the interface of In₀.₈₇₅Ga₀.₁₂₅As₀.₈₁₂₅P₀.₁₈₇₅ with In₀.₁₈₇₅Ga₀.₈₁₂₅As₀.₁₈₇₅Sb₀.₈₁₂₅, pseudomorphic on GaSb(001) was studied in HSE06 + SOC, where its conduction band offset (second layer relative to the first layer) equals 0.496 eV, its valence band offset (first layer relative to the second layer) equals -0.490 eV, its calculated energy gap of the first layer equals 0.337 eV and its calculated energy gap of the second layer equals 0.344 eV.
Within HSE06 + SOC, the interface of Ga₀.₄₃₇₅Al₀.₅₆₂₅As with Ga₀.₇₅Al₀.₂₅As, pseudomorphic on GaAs(001) is found to have a conduction band offset (second layer relative to the first layer) of -0.150 eV, a valence band offset (first layer relative to the second layer) of -0.183 eV, a calculated energy gap of the first layer of 1.956 eV and a calculated energy gap of the second layer of 1.623 eV.